Computed values

Q: What does r2SCAN+rVV10 give for amorphous Hf₀.₅Lu₀.₃₉Si₀.₁₁O₁.₄₇₅N₀.₂₂ (remark: a learned potential made the glass)?
A: The electronic dielectric constant is 4.33 and the static permittivity εs is 18.0.

Task: estimate the r2SCAN+U shifted to the HSE06 gap result for FeKTeO₆ (P312).
Answer: long-wavelength refractive index 2.17, optical dielectric constant 4.71, n at 589 nm 2.41, optical birefringence (λ → ∞) 0.288, birefringence (λ = 589 nm) 0.436 and V-number 4.4

Task: estimate the r2SCAN+rVV10 result for C₂H₆ClN₅ (P2₁2₁2₁).
Answer: shortest H–N bond length 1.02 Å, shortest C–H bond length 1.08 Å, shortest N–N bond length 1.31 Å and shortest H–Cl bond length 2.26 Å

Task: estimate the r2SCAN+rVV10 with HSE06 band edges result for C_As in Ba₂Li₂SbAs (P6̄m2).
Answer: unpaired-spin count for q = +2 1, unpaired-spin count for q = 0 1 and unpaired-spin count for q = -1 0.00

Task: estimate the r²SCAN result for Sn₂Si₄GeC (Pm) (P = 6 GPa).
Answer: volume per atom 19.6 Å3/atom

Q: What does PBEsol give for Cr₂TaC₂P (P6₃/mmc)?
A: The density is 8.96 g/cm^3, the energy relative to competing phases is 106 meV atom⁻¹ and the density of states at the Fermi level is 0.43 per eV per atom.

Q: What does r²SCAN give for SnY₄Ge₂ (I4̄2d)?
A: The absorption cross section per particle volume (C_abs/V) for a small sphere immersed in water, 400 to 700 nm is 16 μm²/μm³ and the absorption cross section per particle volume (C_abs/V) for a small sphere immersed in water, 700 to 1350 nm is 4.9 μm²/μm³.

Q: What does r2SCAN+D4 give for GaGeH₃CO₃ (P1̄)?
A: The net magnetic moment μ is 0.00 Bohr magnetons per atom.

Q: What does r²SCAN give for CuO (I4/m) (at 600 K)?
A: The lattice thermal conductivity (kL) is 11 W/m-K, the lattice thermal conductivity without isotope scattering is 11 W/m-K, the lattice thermal conductivity of a polycrystal with 100 nm grains is 7.0 W/m-K, the lattice thermal diffusivity αL is 3.2 mm²/s, the ρc_v is 3.46 MJ/(m³ K) and the anharmonic linewidth/frequency (heat-capacity-weighted, %) is 2.6.

Task: estimate the r²SCAN result for the (100) surface of Fe2TiGa (Fm-3m) (ending in TiGa over 2 Fe and, on the other side, ending in 2 Fe over TiGa).
Answer: mean E_surf 1.93 J/m² and average isotropic surface stress (positive = tensile) 2.7 N/m

Q: What does r2SCAN+rVV10 give for MgSb4Se7 (C2/m) (remark: has imaginary modes; without LO-TO splitting)?
A: The highest Γ-point phonon frequency is 291 cm⁻¹.

Task: estimate the r²SCAN result for MnGe (P213) (at 600 K).
Answer: median phonon MFP for thermal transport 14 nm, v_median of heat-carrying phonons 2.5 km/s and median phonon lifetime (heat-carrying modes) 4.0 ps

Task: estimate the r²SCAN result for BaIr6Al12 (R-3m).
Answer: ħω_p (intraband, unscreened) 3.36 eV, lowest principal unscreened plasma frequency 3.07 eV, energy of the lowest-lying plasmon 16.57 eV, solar absorptance αs (opaque) 49 %, T_lum (film thickness 10 nm) 33 % and hyperbolic bandwidth 0.00 eV

Q: What does r²SCAN give for OsScGe (P6̄2m)?
A: The shortest Os–Ge bond length is 2.47 Å and the shortest Sc–Ge bond length is 2.73 Å.

Q: What does rev-vdW-DF2 give for Cu₂PbSrO₂S₂ (P3m1)?
A: The average DOS within approximately ±0.2 eV of the Fermi level is 0.782 states/eV per atom.

Task: estimate the r2SCAN+rVV10 result for GaLiNa₂I₄ (P2/m).
Answer: shortest Li–I bond length 3.09 Å, shortest Na–I bond length 3.14 Å and shortest Ga–I bond length 3.22 Å